1. TiFe4Si3 (P4/mmm): r²SCAN shifted to the HSE06 gap refractive index in the long-wavelength limit 4.79, electronic dielectric constant 22.9, index of refraction at 589 nm 4.99, birefringence in the long-wavelength limit 0.390, refractive-index anisotropy at 589 nm 1.455, direct absorption onset at α = 1 μm⁻¹ 1.13 eV
2. BaBr6CeTl (#163): r²SCAN+U shifted to the HSE06 gap refractive index in the long-wavelength limit 1.68, electronic dielectric constant 2.84, index of refraction at 589 nm 1.71, birefringence in the long-wavelength limit 0.032, refractive-index anisotropy at 589 nm 0.034, Abbe number Vd 43